DFT results

Calculations on V5Cs2O13 (I4mm, tetragonal) with r²SCAN+U and HSE06 yield a high-frequency relative permittivity of 3.28, an ionic dielectric constant ε_ion of 3.18, a refraction index of 1.81, a birefringence of 0.145, a reflectance R (hν < Eg) of 0.083 and an electronic polarisability of 36.9 Å³ per formula unit.
With HSE06, we obtain for interstitial selenium (Se_{i}) in Mg2SiSe4 (Pnma, orthorhombic) (remark: further charges may be stable) a transition level ε(2+/0) measured from the VBM of 0.40 eV, a transition level ε(2+/0) measured down from the CBM of 2.67 eV, a transition level ε(0/2-) measured from the VBM of 2.47 eV and a transition level ε(0/2-) measured down from the CBM of 0.60 eV.